DFT results

1. Y4Po3Te [No. 221]: r²SCAN near-Fermi-level density of states (DOS, window half-width ≈ 0.2 eV) 0.603 states/eV per atom
2. La5Te [No. 123]: AM05 near-Fermi-level density of states (DOS, window half-width ≈ 0.2 eV) 1.359 states/eV per atom